Calculated properties

HSE06 with spin–orbit coupling gives holes in HfZr3S8 (R-3m) a Seebeck coefficient at 600 K (doping 1e+18 per cm³) of 679 μV/K, a Seebeck coefficient at 600 K (doping 1e+19 per cm³) of 481 μV/K, a Seebeck coefficient at 600 K (doping 1e+20 per cm³) of 284 μV/K and a Seebeck coefficient at 600 K (doping 1e+21 per cm³) of 108 μV/K.
r²SCAN with spin–orbit coupling gives conduction electrons in post-aragonite barium carbonate a Seebeck coefficient at 600 K (doping 1e+18 per cm³) of -832 μV/K, a Seebeck coefficient at 600 K (doping 1e+19 per cm³) of -634 μV/K, a Seebeck coefficient at 600 K (doping 1e+20 per cm³) of -436 μV/K and a Seebeck coefficient at 600 K (doping 1e+21 per cm³) of -240 μV/K.
HSE06 with spin–orbit coupling predicts that conduction electrons in Zn₃(AsO₄)₂·4H₂O (P-1, triclinic) has a Seebeck coefficient at 600 K (doping 1e+18 per cm³) of -475 μV/K, a Seebeck coefficient at 600 K (doping 1e+19 per cm³) of -280 μV/K and a Seebeck coefficient at 600 K (doping 1e+20 per cm³) of -111 μV/K.
r²SCAN with spin–orbit coupling predicts that conduction electrons in In₃CuSb₂Te₂ (P-4m2, tetragonal) (remark: The undoped crystal's own electrons and holes change the coefficient by 10 μV/K or more up to 10¹⁸ per cm³ at 600 K and up to 10¹⁹ at 900 K, and the second set's often at heavier doping and lower temperature too. Those values hang on the gap, and on giving electrons and holes the same relaxation time. r2SCAN usually makes a gap too narrow) has a Seebeck coefficient at 600 K (doping 1e+18 per cm³) of -98 μV/K, a Seebeck coefficient at 600 K (doping 1e+19 per cm³) of -132 μV/K and a Seebeck coefficient at 600 K (doping 1e+20 per cm³) of -92 μV/K.
HSE06 with spin–orbit coupling gives conduction electrons in Ni₄Ti₂HfAs₄ (Pm, monoclinic) a Seebeck coefficient at 600 K (doping 1e+18 per cm³) of -2 μV/K, a Seebeck coefficient at 600 K (doping 1e+19 per cm³) of -2 μV/K, a Seebeck coefficient at 600 K (doping 1e+20 per cm³) of -8 μV/K and a Seebeck coefficient at 600 K (doping 1e+21 per cm³) of -41 μV/K.
r²SCAN with spin–orbit coupling gives holes in YSiTe3 (P-31m) (remark: The undoped crystal's own electrons and holes change the coefficient by 10 μV/K or more up to 10¹⁸ per cm³ at 900 K, and the second set's often at heavier doping and lower temperature too. Those values hang on the gap, and on giving electrons and holes the same relaxation time. r2SCAN usually makes a gap too narrow. HSE06 gives these bands a gap of 1.21 eV) a Seebeck coefficient at 600 K (doping 1e+18 per cm³) of 612 μV/K, a Seebeck coefficient at 600 K (doping 1e+19 per cm³) of 415 μV/K, a Seebeck coefficient at 600 K (doping 1e+20 per cm³) of 228 μV/K and a Seebeck coefficient at 600 K (doping 1e+21 per cm³) of 89 μV/K.
r²SCAN with spin–orbit coupling gives hole carriers in SmRbS₂ (R-3m, rhombohedral) a Seebeck coefficient at 600 K (doping 1e+18 per cm³) of 646 μV/K, a Seebeck coefficient at 600 K (doping 1e+19 per cm³) of 449 μV/K, a Seebeck coefficient at 600 K (doping 1e+20 per cm³) of 263 μV/K and a Seebeck coefficient at 600 K (doping 1e+21 per cm³) of 124 μV/K.
HSE06 with spin–orbit coupling gives electrons in PbZrO3 (Pba2) a Seebeck coefficient at 600 K (doping 1e+18 per cm³) of -564 μV/K, a Seebeck coefficient at 600 K (doping 1e+19 per cm³) of -367 μV/K, a Seebeck coefficient at 600 K (doping 1e+20 per cm³) of -182 μV/K and a Seebeck coefficient at 600 K (doping 1e+21 per cm³) of -50 μV/K.